DFT results

| Crystal | Space group | System | Functional | Remark | Result |
|---|---|---|---|---|---|
| Rb2SrThS4 | P2/m | Rb-on-Sr antisite defect (Rb_{Sr}) | DD-RSH-CAM | further charges may be stable | (+/-) transition level above the valence band 1.03 eV; (+/-) transition level below the conduction band 3.01 eV |
| hafnon (HfSiO4) | - | Ta at the Si position (Ta_{Si}) | HSE06 hybrid DFT | - | (+/0) donor level above the valence band 5.18 eV; (+/0) donor level below the conduction band 2.05 eV; (2-/3-) triple acceptor level above the valence band 6.81 eV; (2-/3-) triple acceptor level below the conduction band 0.42 eV |
| CuGaTeS | Cc | F on S's site | r2SCAN with HSE06 band edges | - | (+/-) transition level above the valence band 0.84 eV; (+/-) transition level below the conduction band 0.79 eV |
| ferroelectric orthorhombic HfO2 | - | La at the Hf position (La_{Hf}) | HSE06 hybrid DFT | - | (+/0) donor level above the valence band 0.41 eV; (+/0) donor level below the conduction band 5.67 eV; (0/-) acceptor level above the valence band 0.72 eV; (0/-) acceptor level below the conduction band 5.36 eV |